Computed values

crystal & symmetry & system & method & remark & result \\
\hline
monoclinic AlNbO4 & - & native oxygen interstitial (O_{i}) & r²SCAN with HSE06 band edges & - & number of singly occupied orbitals in the +1 charge state 1; number of singly occupied orbitals in the 0 charge state 0.00; number of singly occupied orbitals in the -1 charge state 1; number of singly occupied orbitals in the -2 charge state 0.00 \\
AgZnInSe3 & No. 8 & tin replacing indium (SnIn) & r²SCAN+rVV10 with HSE06 band edges & - & number of singly occupied orbitals in the +1 charge state 0.00; number of singly occupied orbitals in the 0 charge state 1 \\
SrCuAs & No. 194 & vanadium replacing copper & r²SCAN with HSE06 band edges & further charges may be stable & number of singly occupied orbitals in the 0 charge state 4 \\
SrSnTeO6 & No. 149 & aluminum replacing tin (AlSn) & r²SCAN with HSE06 band edges & further charges may be stable & number of singly occupied orbitals in the 0 charge state 1; number of singly occupied orbitals in the -1 charge state 0.00 \\